DFT results

AlHf2NbO8 in I-4m2, -0.8% biaxial strain in the (001) plane by AM05 -> atomic volume 11.8 Å³/atom
ordered Hg0.25Cd0.75S0.5Te0.5 in No. 156 by PBEsol -> minimum optical phonon frequency ω_min at the Γ point (imaginary modes negative) 18.94 cm⁻¹
C18H14O2Se2 in No. 2 by r²SCAN+D3(BJ) (remark: doubtful) -> hole effective mass (harmonic mean over directions) 1.434 m0
BaAgZn in No. 194 by r²SCAN -> small-sphere absorption in water over the 400–700 nm range 36 μm²/μm³, small-sphere absorption in water over the 700–1350 nm range 6.2 μm²/μm³
Y3P2Se in No. 164 by r²SCAN -> interband imaginary permittivity ε″ at 0.5 eV 3.3, interband imaginary permittivity ε″ at 0.75 eV 26, interband imaginary permittivity ε″ at 1 eV 7.0, interband imaginary permittivity ε″ at 1.25 eV 2.8, interband imaginary permittivity ε″ at 1.5 eV 1.6, interband imaginary permittivity ε″ at 2 eV 1.3
2H delafossite YCuO2 (10-10) surface by r²SCAN -> surface semilocal EA 2.13 eV, surface ionisation potential from a semi-local functional 5.09 eV
(HBr)(HI) in Cm by r²SCAN+rVV10 -> hull distance 11 meV atom⁻¹, cohesive energy 2.02 eV/atom, density 3.47 g/cm3, formation enthalpy with spin-orbit coupling -0.115 eV/atom
NaCuZnF6 in P-31c by r²SCAN -> Cu 3d PDOS per atom integrated over occupied states 8.7, VBM-referenced center of mass of the occupied Cu 3d partial DOS -3.37 eV, Zn 3d PDOS per atom integrated over occupied states 10, VBM-referenced center of mass of the occupied Zn 3d partial DOS -2.59 eV, F 2p PDOS per atom integrated over occupied states 5.7, VBM-referenced center of mass of the occupied F 2p partial DOS -2.30 eV